DFT (r2SCAN) gives orthorhombic GaSr2Si3 (Pmm2) a ρ of 3.92 g/cm3.

r2SCAN+U predicts that orthorhombic iron(III) tantalate (Pbcn) has a net magnetic moment μ of 0.00 μB/atom.

DFT (r2SCAN) predicts that monoclinic InCa2N2 (C2/m) has an elastic stiffness constant C44 of 45.2 GPa, an elastic stiffness constant C55 of 49.1 GPa, an elastic stiffness constant C66 of 44.2 GPa, an elastic stiffness constant C15 of 32.4 GPa, an elastic stiffness constant C25 of 7.5 GPa and an elastic stiffness constant C35 of 12.5 GPa.

DFT (r2SCAN) predicts that hexagonal Ni9Mg5P7 (P-6) has a bulk modulus of 145 GPa.

DFT (r2SCAN) predicts that a 2D sheet of SnZrSSe3 has a ⟨d_NN⟩ of 2.608 angstrom, a separation of the outermost nuclei along the surface normal of 3.113 angstrom, a lattice constant a of 3.768 angstrom, a length of lattice vector b of 6.697 angstrom and a ⟨d⟩ from the Zr site to its 6 NNs of 2.677 angstrom.

DFT (r2SCAN) predicts that Sr4Au2Zn (R-3m) has a principal EFG component V_zz at the Zn site of -5.11 ×10²¹ V/m², an asymmetry parameter of the electric field gradient at Zn of 0.00, an absolute value of eQV_zz/h at the zinc nucleus of 15.1 MHz and a maximum zinc nuclear quadrupole resonance (NQR) frequency of 4.52 MHz.

DFT (r2SCAN) gives tetragonal Al2PdCr (P4/mmm) a Fermi-level DOS projected onto Cr 3d orbitals (per eV per Cr atom) of 0.39, a Fermi-level DOS projected onto Pd 4d orbitals (per eV per Pd atom) of 0.15 and a Fermi-level DOS projected onto Al 3p orbitals (per eV per Al atom) of 0.18.

mBEEF gives orthorhombic Ge3C (Imm2) a DOS near E_F (about ±0.2 eV) of 0.187 states/eV per atom.